Calculated properties

Within r²SCAN with spin–orbit coupling, holes in YNb3S6 in P63/mcm (remark: The undoped crystal's own electrons and holes change the coefficient by 10 μV/K or more up to 10¹⁸ per cm³ at 600 K and up to 10¹⁹ at 900 K, and the second set's often at heavier doping and lower temperature too. Those values hang on the gap, and on giving electrons and holes the same relaxation time. r2SCAN usually makes a gap too narrow. HSE06 gives these bands a gap of 0.85 eV) is found to have a maximum S²σ/τ at 300 K for abs(S) ≥ 100 μV/K of 2.9 ×10¹⁰ W/(m K² s) and a maximum S²σ/τ at 600 K for abs(S) ≥ 100 μV/K of 12 ×10¹⁰ W/(m K² s).
Within HSE06 with spin–orbit coupling, p-type transport in CaZnSi3O8 in #2 (remark: The holes are so heavy that they may hop rather than move in bands, which the calculation assumes) is found to have a peak τ-scaled power factor σS²/τ at 300 K of 9.0 ×10¹⁰ W/(m K² s), a peak τ-scaled power factor σS²/τ at 600 K of 11 ×10¹⁰ W/(m K² s) and a peak τ-scaled power factor σS²/τ at 900 K of 9.6 ×10¹⁰ W/(m K² s).
Within HSE06 with spin–orbit coupling, p-type transport in RbSc(SO4)2 in #164 is found to have a peak τ-scaled power factor σS²/τ at 300 K of 24 ×10¹⁰ W/(m K² s), a peak τ-scaled power factor σS²/τ at 600 K of 26 ×10¹⁰ W/(m K² s) and a peak τ-scaled power factor σS²/τ at 900 K of 25 ×10¹⁰ W/(m K² s).
P-type transport in ZnGaAsS in #160 was studied in r²SCAN with spin–orbit coupling, where its peak τ-scaled power factor σS²/τ at 300 K equals 6.2 ×10¹⁰ W/(m K² s), its peak τ-scaled power factor σS²/τ at 600 K equals 20 ×10¹⁰ W/(m K² s) and its peak τ-scaled power factor σS²/τ at 900 K equals 36 ×10¹⁰ W/(m K² s).
Within HSE06 with spin–orbit coupling, n-type carriers in SrAs in #189 is found to have a maximum S²σ/τ at 300 K for abs(S) ≥ 100 μV/K of 6.1 ×10¹⁰ W/(m K² s), a maximum S²σ/τ at 600 K for abs(S) ≥ 100 μV/K of 26 ×10¹⁰ W/(m K² s) and a maximum S²σ/τ at 900 K for abs(S) ≥ 100 μV/K of 62 ×10¹⁰ W/(m K² s).
P-type transport in MgHg3Se4 in #121 was studied in r²SCAN with spin–orbit coupling (remark: The undoped crystal's own electrons and holes change the coefficient by 10 μV/K or more up to 10¹⁹ per cm³ at 600 K and up to 10²⁰ at 900 K, and the second set's often at heavier doping and lower temperature too. Those values, of which some even have their sign reversed, hang on the gap, and on giving electrons and holes the same relaxation time. r2SCAN usually makes a gap too narrow. HSE06 gives these bands a gap of 0.69 eV), where its peak τ-scaled power factor σS²/τ at 300 K equals 8.9 ×10¹⁰ W/(m K² s), its peak τ-scaled power factor σS²/τ at 600 K equals 31 ×10¹⁰ W/(m K² s) and its peak τ-scaled power factor σS²/τ at 900 K equals 54 ×10¹⁰ W/(m K² s).
Within r²SCAN with spin–orbit coupling, n-type carriers in CuRhO2 in #194 (remark: The undoped crystal's own electrons and holes change the coefficient by 10 μV/K or more up to 10¹⁸ per cm³ at 900 K, and the second set's often at heavier doping and lower temperature too. Those values hang on the gap, and on giving electrons and holes the same relaxation time. r2SCAN usually makes a gap too narrow. HSE06 gives these bands a gap of 2.25 eV) is found to have a peak τ-scaled power factor σS²/τ at 300 K of 20 ×10¹⁰ W/(m K² s), a peak τ-scaled power factor σS²/τ at 600 K of 58 ×10¹⁰ W/(m K² s) and a peak τ-scaled power factor σS²/τ at 900 K of 98 ×10¹⁰ W/(m K² s).
N-type carriers in Sr3Al2P4 in #15 was studied in HSE06 with spin–orbit coupling, where its maximum S²σ/τ at 300 K for abs(S) ≥ 100 μV/K equals 4.1 ×10¹⁰ W/(m K² s).
Within r²SCAN with spin–orbit coupling, p-type transport in NbOBr3 in #113 is found to have a peak τ-scaled power factor σS²/τ at 300 K of 10 ×10¹⁰ W/(m K² s), a peak τ-scaled power factor σS²/τ at 600 K of 13 ×10¹⁰ W/(m K² s) and a peak τ-scaled power factor σS²/τ at 900 K of 14 ×10¹⁰ W/(m K² s).
P-type transport in LiH2C5O4 in #2 was studied in r²SCAN with spin–orbit coupling (remark: The holes are so heavy that they may hop rather than move in bands, which the calculation assumes), where its peak τ-scaled power factor σS²/τ at 300 K equals 5.7 ×10¹⁰ W/(m K² s), its peak τ-scaled power factor σS²/τ at 600 K equals 6.2 ×10¹⁰ W/(m K² s) and its peak τ-scaled power factor σS²/τ at 900 K equals 5.9 ×10¹⁰ W/(m K² s).
P-type transport in Sr2InTaO6 in #12 was studied in HSE06 with spin–orbit coupling, where its peak τ-scaled power factor σS²/τ at 300 K equals 30 ×10¹⁰ W/(m K² s), its peak τ-scaled power factor σS²/τ at 600 K equals 42 ×10¹⁰ W/(m K² s) and its peak τ-scaled power factor σS²/τ at 900 K equals 45 ×10¹⁰ W/(m K² s).
P-type transport in andalusite (Al2SiO5) was studied in HSE06 with spin–orbit coupling, where its peak τ-scaled power factor σS²/τ at 300 K equals 9.9 ×10¹⁰ W/(m K² s), its peak τ-scaled power factor σS²/τ at 600 K equals 18 ×10¹⁰ W/(m K² s) and its peak τ-scaled power factor σS²/τ at 900 K equals 19 ×10¹⁰ W/(m K² s).
Within r²SCAN with spin–orbit coupling, n-type carriers in AgInZrS4 in #74 (remark: The undoped crystal's own electrons and holes change the coefficient by 10 μV/K or more up to 10¹⁸ per cm³ at 900 K, and the second set's often at heavier doping and lower temperature too. Those values hang on the gap, and on giving electrons and holes the same relaxation time. r2SCAN usually makes a gap too narrow. HSE06 gives these bands a gap of 1.45 eV) is found to have a peak τ-scaled power factor σS²/τ at 300 K of 7.1 ×10¹⁰ W/(m K² s), a peak τ-scaled power factor σS²/τ at 600 K of 18 ×10¹⁰ W/(m K² s) and a peak τ-scaled power factor σS²/τ at 900 K of 29 ×10¹⁰ W/(m K² s).
P-type transport in ZnGaAlTe2Se2 in #1 was studied in HSE06 with spin–orbit coupling, where its maximum S²σ/τ at 300 K for abs(S) ≥ 100 μV/K equals 5.3 ×10¹⁰ W/(m K² s) and its maximum S²σ/τ at 600 K for abs(S) ≥ 100 μV/K equals 22 ×10¹⁰ W/(m K² s).
P-type transport in CdCN3H6Br3 in #15 was studied in HSE06 with spin–orbit coupling, where its peak τ-scaled power factor σS²/τ at 300 K equals 20 ×10¹⁰ W/(m K² s), its peak τ-scaled power factor σS²/τ at 600 K equals 20 ×10¹⁰ W/(m K² s) and its peak τ-scaled power factor σS²/τ at 900 K equals 19 ×10¹⁰ W/(m K² s).
N-type carriers in cubic Ca2Sn in #225 was studied in HSE06 with spin–orbit coupling, where its peak τ-scaled power factor σS²/τ at 300 K equals 7.4 ×10¹⁰ W/(m K² s), its peak τ-scaled power factor σS²/τ at 600 K equals 21 ×10¹⁰ W/(m K² s) and its peak τ-scaled power factor σS²/τ at 900 K equals 38 ×10¹⁰ W/(m K² s).
P-type transport in Zn2HfO4 in #12 was studied in HSE06 with spin–orbit coupling, where its peak τ-scaled power factor σS²/τ at 300 K equals 16 ×10¹⁰ W/(m K² s), its peak τ-scaled power factor σS²/τ at 600 K equals 48 ×10¹⁰ W/(m K² s) and its peak τ-scaled power factor σS²/τ at 900 K equals 71 ×10¹⁰ W/(m K² s).
P-type transport in beta-SiB3 was studied in r²SCAN with spin–orbit coupling, where its maximum S²σ/τ at 300 K for abs(S) ≥ 100 μV/K equals 7.5 ×10¹⁰ W/(m K² s).
P-type transport in NdRuAsO in #129 was studied in r²SCAN with spin–orbit coupling (remark: The undoped crystal's own electrons and holes change the coefficient by 10 μV/K or more up to 10²¹ per cm³ at 300 K, up to 10²¹ at 600 K and up to 10²¹ at 900 K, and the second set's often at heavier doping and lower temperature too. Those values hang on the overlap, and on giving electrons and holes the same relaxation time. r2SCAN can close a real gap. In the DFT code and without spin-orbit coupling, HSE06 gives these bands no gap), where its peak τ-scaled power factor σS²/τ at 300 K equals 0.12 ×10¹⁰ W/(m K² s), its peak τ-scaled power factor σS²/τ at 600 K equals 0.18 ×10¹⁰ W/(m K² s) and its peak τ-scaled power factor σS²/τ at 900 K equals 0.32 ×10¹⁰ W/(m K² s).
N-type carriers in Li2CeN2 in #164 was studied in HSE06 with spin–orbit coupling (remark: The electrons are so heavy that they may hop rather than move in bands, which the calculation assumes), where its peak τ-scaled power factor σS²/τ at 300 K equals 21 ×10¹⁰ W/(m K² s).
Electrons in Ba4BiSbO in I4mm was studied in r²SCAN with spin–orbit coupling (remark: The undoped crystal's own electrons and holes change the coefficient by 10 μV/K or more up to 10¹⁸ per cm³ at 900 K, and the second set's often at heavier doping and lower temperature too. Those values hang on the gap, and on giving electrons and holes the same relaxation time. r2SCAN usually makes a gap too narrow. HSE06 gives these bands a gap of 0.70 eV), where its peak τ-scaled power factor σS²/τ at 300 K equals 4.7 ×10¹⁰ W/(m K² s).
Within r²SCAN with spin–orbit coupling, electrons in CaHfO3 in R-3 is found to have a peak τ-scaled power factor σS²/τ at 300 K of 28 ×10¹⁰ W/(m K² s), a peak τ-scaled power factor σS²/τ at 600 K of 54 ×10¹⁰ W/(m K² s) and a peak τ-scaled power factor σS²/τ at 900 K of 66 ×10¹⁰ W/(m K² s).
N-type carriers in Cs2Hg3Sn2S8 in #2 was studied in r²SCAN with spin–orbit coupling, where its peak τ-scaled power factor σS²/τ at 300 K equals 2.5 ×10¹⁰ W/(m K² s), its peak τ-scaled power factor σS²/τ at 600 K equals 6.6 ×10¹⁰ W/(m K² s) and its peak τ-scaled power factor σS²/τ at 900 K equals 12 ×10¹⁰ W/(m K² s).
Within HSE06 with spin–orbit coupling, p-type transport in YVO2(SeO3)2 in #39 is found to have a peak τ-scaled power factor σS²/τ at 300 K of 5.7 ×10¹⁰ W/(m K² s), a peak τ-scaled power factor σS²/τ at 600 K of 11 ×10¹⁰ W/(m K² s) and a peak τ-scaled power factor σS²/τ at 900 K of 16 ×10¹⁰ W/(m K² s).
Within r²SCAN with spin–orbit coupling, n-type carriers in Ba2SrSeO6 in #225 is found to have a maximum S²σ/τ at 300 K for abs(S) ≥ 100 μV/K of 3.0 ×10¹⁰ W/(m K² s) and a maximum S²σ/τ at 600 K for abs(S) ≥ 100 μV/K of 26 ×10¹⁰ W/(m K² s).
Within r²SCAN with spin–orbit coupling, p-type transport in α-LiErO2 is found to have a peak τ-scaled power factor σS²/τ at 300 K of 59 ×10¹⁰ W/(m K² s), a peak τ-scaled power factor σS²/τ at 600 K of 110 ×10¹⁰ W/(m K² s) and a peak τ-scaled power factor σS²/τ at 900 K of 130 ×10¹⁰ W/(m K² s).
Within r²SCAN with spin–orbit coupling, n-type carriers in Bi12SnO20 in #197 is found to have a peak τ-scaled power factor σS²/τ at 300 K of 6.5 ×10¹⁰ W/(m K² s), a peak τ-scaled power factor σS²/τ at 600 K of 15 ×10¹⁰ W/(m K² s) and a peak τ-scaled power factor σS²/τ at 900 K of 20 ×10¹⁰ W/(m K² s).
N-type carriers in Ba2GeTe2S2 in #11 was studied in r²SCAN with spin–orbit coupling (remark: The undoped crystal's own electrons and holes change the coefficient by 10 μV/K or more up to 10¹⁸ per cm³ at 900 K, and the second set's often at heavier doping and lower temperature too. Those values hang on the gap, and on giving electrons and holes the same relaxation time. r2SCAN usually makes a gap too narrow. HSE06 gives these bands a gap of 1.49 eV), where its peak τ-scaled power factor σS²/τ at 300 K equals 6.6 ×10¹⁰ W/(m K² s), its peak τ-scaled power factor σS²/τ at 600 K equals 18 ×10¹⁰ W/(m K² s) and its peak τ-scaled power factor σS²/τ at 900 K equals 31 ×10¹⁰ W/(m K² s).
Within HSE06 with spin–orbit coupling, p-type transport in calcium-ferrite-type CaGa2O4 is found to have a peak τ-scaled power factor σS²/τ at 300 K of 20 ×10¹⁰ W/(m K² s), a peak τ-scaled power factor σS²/τ at 600 K of 26 ×10¹⁰ W/(m K² s) and a peak τ-scaled power factor σS²/τ at 900 K of 30 ×10¹⁰ W/(m K² s).
N-type carriers in Ba2Ta2O7 in #74 was studied in r²SCAN with spin–orbit coupling, where its peak τ-scaled power factor σS²/τ at 300 K equals 4.6 ×10¹⁰ W/(m K² s), its peak τ-scaled power factor σS²/τ at 600 K equals 13 ×10¹⁰ W/(m K² s) and its peak τ-scaled power factor σS²/τ at 900 K equals 20 ×10¹⁰ W/(m K² s).
N-type carriers in Mg2SeS in #122 was studied in HSE06 with spin–orbit coupling, where its peak τ-scaled power factor σS²/τ at 300 K equals 2.0 ×10¹⁰ W/(m K² s), its peak τ-scaled power factor σS²/τ at 600 K equals 10 ×10¹⁰ W/(m K² s) and its peak τ-scaled power factor σS²/τ at 900 K equals 25 ×10¹⁰ W/(m K² s).
P-type transport in LiB13C2 in #74 was studied in r²SCAN with spin–orbit coupling, where its maximum S²σ/τ at 300 K for abs(S) ≥ 100 μV/K equals 6.0 ×10¹⁰ W/(m K² s).